{"formula": "mayenite electride (Ca6Al7O16)", "xc": "r2SCAN", "aluminum 3p occupation number per atom": 0.7, "aluminum 3p band centre (filled states only, Fermi level at zero) [eV]": -7.52, "oxygen 2p occupation number per atom": 5.3, "oxygen 2p band centre (filled states only, Fermi level at zero) [eV]": -6.56}
{"formula": "Sr2MnAsO6", "sg": "I4/m", "xc": "r2SCAN+U", "oxygen 2p occupation number per atom": 5.1, "DOS-weighted average of E − E_VBM over occupied O 2p states [eV]": -2.94}
{"formula": "LiZn5F12", "sg": "Cmmm", "xc": "r2SCAN", "zinc 3d occupation number per atom": 9.9, "zinc 3d band centre (filled states only, Fermi level at zero) [eV]": -3.38, "fluorine 2p occupation number per atom": 5.7, "fluorine 2p band centre (filled states only, Fermi level at zero) [eV]": -2.61}
{"formula": "La2Pt2Sb", "sg": "P4/mbm", "xc": "r2SCAN", "antimony 5s occupation number per atom": 1.6, "antimony 5s band centre (filled states only, Fermi level at zero) [eV]": -9.37, "antimony 5p occupation number per atom": 3.5, "antimony 5p band centre (filled states only, Fermi level at zero) [eV]": -2.71}
{"formula": "AcNiZn2", "sg": "Cmcm", "xc": "r2SCAN", "zinc 3d occupation number per atom": 9.9, "zinc 3d band centre (filled states only, Fermi level at zero) [eV]": -7.33}
{"formula": "Y2NiPd3Ga4", "sg": "P-4m2", "xc": "r2SCAN", "gallium 4s occupation number per atom": 1.2, "gallium 4s band centre (filled states only, Fermi level at zero) [eV]": -6.81, "gallium 4p occupation number per atom": 2.3, "gallium 4p band centre (filled states only, Fermi level at zero) [eV]": -2.98}
{"formula": "Y2NbIr4Ge3", "sg": "P-4m2", "xc": "r2SCAN", "yttrium 4d occupation number per atom": 2.0, "yttrium 4d band centre (filled states only, Fermi level at zero) [eV]": -2.75, "niobium 4d occupation number per atom": 4.2, "niobium 4d band centre (filled states only, Fermi level at zero) [eV]": -3.01, "iridium 5d occupation number per atom": 8.1, "iridium 5d band centre (filled states only, Fermi level at zero) [eV]": -3.26}
{"formula": "C18H14O4S3", "sg": "P21", "xc": "r2SCAN+rVV10", "carbon 2p occupation number per atom": 2.9, "DOS-weighted average of E − E_VBM over occupied C 2p states [eV]": -4.56, "hydrogen 1s occupation number per atom": 0.7, "DOS-weighted average of E − E_VBM over occupied H 1s states [eV]": -5.53, "oxygen 2p occupation number per atom": 4.8, "DOS-weighted average of E − E_VBM over occupied O 2p states [eV]": -3.49}
{"formula": "ZrTiMoPt", "sg": "F-43m", "xc": "r2SCAN", "zirconium 4d occupation number per atom": 3.0, "zirconium 4d band centre (filled states only, Fermi level at zero) [eV]": -2.81, "titanium 3d occupation number per atom": 2.7, "titanium 3d band centre (filled states only, Fermi level at zero) [eV]": -2.07, "molybdenum 4d occupation number per atom": 5.6, "molybdenum 4d band centre (filled states only, Fermi level at zero) [eV]": -1.76}
{"formula": "C4H18B12", "sg": "C2/c", "xc": "r2SCAN+rVV10", "carbon 2p occupation number per atom": 3.2, "DOS-weighted average of E − E_VBM over occupied C 2p states [eV]": -4.40, "hydrogen 1s occupation number per atom": 0.9, "DOS-weighted average of E − E_VBM over occupied H 1s states [eV]": -3.07, "boron 2p occupation number per atom": 2.3, "DOS-weighted average of E − E_VBM over occupied B 2p states [eV]": -3.38}
{"formula": "AgSbOS", "sg": "Pbcm", "xc": "r2SCAN", "oxygen 2p occupation number per atom": 5.0, "DOS-weighted average of E − E_VBM over occupied O 2p states [eV]": -4.71, "sulfur 3p occupation number per atom": 4.8, "DOS-weighted average of E − E_VBM over occupied S 3p states [eV]": -2.60}
{"formula": "Rb4CuAuP2", "sg": "C2/m", "xc": "r2SCAN+rVV10", "phosphorus 3p occupation number per atom": 4.6, "DOS-weighted average of E − E_VBM over occupied P 3p states [eV]": -1.71}
{"formula": "C30H24N6", "sg": "P-1", "xc": "r2SCAN+rVV10", "carbon 2p occupation number per atom": 2.7, "DOS-weighted average of E − E_VBM over occupied C 2p states [eV]": -5.23, "hydrogen 1s occupation number per atom": 0.7, "DOS-weighted average of E − E_VBM over occupied H 1s states [eV]": -5.76, "nitrogen 2p occupation number per atom": 3.4, "DOS-weighted average of E − E_VBM over occupied N 2p states [eV]": -4.06}
{"formula": "Sr2Pt4As2P", "sg": "I-4m2", "xc": "r2SCAN", "platinum 5d occupation number per atom": 9.1, "platinum 5d band centre (filled states only, Fermi level at zero) [eV]": -3.34, "arsenic 4s occupation number per atom": 1.7, "arsenic 4s band centre (filled states only, Fermi level at zero) [eV]": -11.89, "arsenic 4p occupation number per atom": 3.8, "arsenic 4p band centre (filled states only, Fermi level at zero) [eV]": -4.36}
{"formula": "lithium sodium carbonate", "sg": "P-6", "xc": "r2SCAN", "carbon 2p occupation number per atom": 1.4, "DOS-weighted average of E − E_VBM over occupied C 2p states [eV]": -6.02, "oxygen 2p occupation number per atom": 4.9, "DOS-weighted average of E − E_VBM over occupied O 2p states [eV]": -3.12}
{"formula": "Cs3SrCd2Cl9", "sg": "P-3m1", "xc": "r2SCAN+rVV10", "cesium 5p occupation number per atom": 6.0, "DOS-weighted average of E − E_VBM over occupied Cs 5p states [eV]": -5.91, "cadmium 4d occupation number per atom": 10, "DOS-weighted average of E − E_VBM over occupied Cd 4d states [eV]": -6.37, "chlorine 3p occupation number per atom": 5.8, "DOS-weighted average of E − E_VBM over occupied Cl 3p states [eV]": -0.99}
{"formula": "Ba2Ni3As4", "sg": "Fmmm", "xc": "r2SCAN", "arsenic 4p occupation number per atom": 4.0, "arsenic 4p band centre (filled states only, Fermi level at zero) [eV]": -2.97}
{"formula": "Cu2Cr3TiSe8", "sg": "R-3m", "xc": "r2SCAN", "selenium 4p occupation number per atom": 4.6, "selenium 4p band centre (filled states only, Fermi level at zero) [eV]": -3.10}
{"formula": "Zr2CoPt", "sg": "Amm2", "xc": "r2SCAN", "zirconium 4d occupation number per atom": 3.0, "zirconium 4d band centre (filled states only, Fermi level at zero) [eV]": -2.33, "cobalt 3d occupation number per atom": 7.9, "cobalt 3d band centre (filled states only, Fermi level at zero) [eV]": -1.79, "platinum 5d occupation number per atom": 8.9, "platinum 5d band centre (filled states only, Fermi level at zero) [eV]": -4.24}
{"formula": "Rb2Si2S5", "sg": "C2/c", "xc": "r2SCAN+rVV10", "rubidium 4p occupation number per atom": 6.0, "DOS-weighted average of E − E_VBM over occupied Rb 4p states [eV]": -9.77, "silicon 3p occupation number per atom": 2.2, "sulfur 3p occupation number per atom": 4.8, "DOS-weighted average of E − E_VBM over occupied S 3p states [eV]": -1.98}
{"formula": "CaLa2ScSe4", "sg": "P2/m", "xc": "r2SCAN+rVV10", "lanthanum 5d occupation number per atom": 2.2, "lanthanum 4f occupation number per atom": 0.2, "lanthanum 4f band centre (filled states only, Fermi level at zero) [eV]": -2.54, "scandium 3d occupation number per atom": 1.8, "scandium 3d band centre (filled states only, Fermi level at zero) [eV]": -3.04, "selenium 4p occupation number per atom": 4.7}
{"formula": "C13H20Br2O5", "sg": "P1", "xc": "r2SCAN+rVV10", "carbon 2p occupation number per atom": 2.7, "DOS-weighted average of E − E_VBM over occupied C 2p states [eV]": -4.84, "hydrogen 1s occupation number per atom": 0.7, "DOS-weighted average of E − E_VBM over occupied H 1s states [eV]": -4.82, "oxygen 2p occupation number per atom": 4.5, "DOS-weighted average of E − E_VBM over occupied O 2p states [eV]": -3.42}
{"formula": "BaGaB4O8(OH)·H2O", "sg": "C2/c", "xc": "r2SCAN", "hydrogen 1s occupation number per atom": 0.4, "DOS-weighted average of E − E_VBM over occupied H 1s states [eV]": -6.15, "boron 2p occupation number per atom": 1.1, "DOS-weighted average of E − E_VBM over occupied B 2p states [eV]": -4.55, "oxygen 2p occupation number per atom": 5.0, "DOS-weighted average of E − E_VBM over occupied O 2p states [eV]": -2.69}
{"formula": "Ba6Ir5O16", "sg": "Cmce", "xc": "r2SCAN", "barium 5p occupation number per atom": 5.9, "barium 5p band centre (filled states only, Fermi level at zero) [eV]": -12.26, "iridium 5d occupation number per atom": 6.7, "iridium 5d band centre (filled states only, Fermi level at zero) [eV]": -3.99, "oxygen 2p occupation number per atom": 5.0, "oxygen 2p band centre (filled states only, Fermi level at zero) [eV]": -4.00}